First-principles data

Calculations on tetragonal Au₂Ti in I4/mmm ((110) plane strained biaxially by -1.5%) with DFT (r2SCAN) yield a net magnetic moment of 0.2 μB/atom.
Calculations on tetragonal Zn₂Au₄Mn in I4/mmm with DFT (r2SCAN) yield a net magnetic moment of 0.0 μB/atom.
With DFT (r2SCAN), we obtain for monoclinic ZrAgRbTe₂S in P2₁/m a net magnetic moment of 0.0 μB/atom.
Calculations on trigonal MnScNaCl₆ in P312 with DFT-LDA yield a net magnetic moment of 0.6 μB/atom.
With rSCAN, we obtain for orthorhombic Pt₆VTa in Cmmm a net magnetic moment of 0.2 μB/atom.
Calculations on EuCdPb in P63mc with hybrid DFT (HSE06) yield a net magnetic moment of 2.3 μB/atom.
With r²SCAN+rVV10, we obtain for monoclinic TiU₂Se₆ in C2/m a net magnetic moment of 0.0 μB/atom.
With r²SCAN+U, we obtain for RbZnMoF6 in Imma a net magnetic moment of 0.3 μB/atom.
Calculations on Lu8Y7VO24 in P-3m1 with r²SCAN0 (remark: the magnetic order is undecided) yield a net magnetic moment of 0.1 μB/atom.
Calculations on orthorhombic CoFe₂ in Cmcm with DFT (r2SCAN) yield a net magnetic moment of 2.5 μB/atom.
Calculations on monoclinic Sn₂AuY₂ in C2/m with DFT (r2SCAN) yield a net magnetic moment of 0.1 μB/atom.
With DFT (r2SCAN), we obtain for Pb2O3 in P-31m a net magnetic moment of 0.0 μB/atom.